Computed values

Crystal  Space group  Theory  Remark  Bulk over shear modulus  Longitudinal sound speed [km/s]  Transverse sound speed [km/s]  Mean sound speed [km/s]  Debye temperature [K]  Minimum lattice thermal conductivity [W/(m K)]
Cu6SnSi  Pmm2  r2SCAN  metallic, and in good metals electrons carry most of the heat  2.72  4.94  2.45  2.75  350  1.0
Ba3MgZn2  P4/mmm  r2SCAN  metallic, and in good metals electrons carry most of the heat  1.45  3.01  1.80  2.00  179  0.34
La4Pd12Pt  Im-3m  r2SCAN  metallic, and in good metals electrons carry most of the heat  4.85  3.93  1.58  1.79  200  0.56
TiCrMnAl  F-43m  r2SCAN  metallic, and in good metals electrons carry most of the heat  1.47  6.98  4.17  4.61  572  1.5
C6H12Ga4O18P6  P-1  r2SCAN+rVV10  -  1.60  5.16  3.01  3.34  452  1.3
La5Mg4Cu  P4/mmm  r2SCAN  metallic, and in good metals electrons carry most of the heat  2.04  3.61  1.97  2.19  210  0.44
ZrNiIn2  Cmcm  r2SCAN  metallic, and in good metals electrons carry most of the heat  2.50  4.63  2.36  2.65  297  0.74
NiP4  P21/c  r2SCAN  metallic, and in good metals electrons carry most of the heat  1.64  6.69  3.88  4.31  519  1.3
La6SnSb2Te3  C2/m  r2SCAN+rVV10  metallic, and in good metals electrons carry most of the heat  1.81  3.95  2.23  2.48  226  0.44
La2IrCuC  P4/mmm  r2SCAN  metallic, and in good metals electrons carry most of the heat  2.34  4.40  2.29  2.57  273  0.64
SrNi2Ir3  P6/mmm  r2SCAN  metallic, and in good metals electrons carry most of the heat  2.26  4.82  2.54  2.85  335  0.86
Rb2NaMnF6  I4/mmm  r2SCAN+U  -  1.76  4.53  2.57  2.86  345  0.88
CaLaCuSeS2  Cmcm  r2SCAN  -  2.28  4.14  2.18  2.44  252  0.57
CuMg30FeO32  P4/mmm  r2SCAN+U  -  1.36  9.35  5.69  6.29  890  2.6
Ba3SnNb2O9  P-3m1  r2SCAN  -  2.29  5.16  2.71  3.03  362  0.95
Y8Si3PTe4  R-3m  r2SCAN+rVV10  metallic, and in good metals electrons carry most of the heat  1.50  5.04  3.00  3.32  330  0.68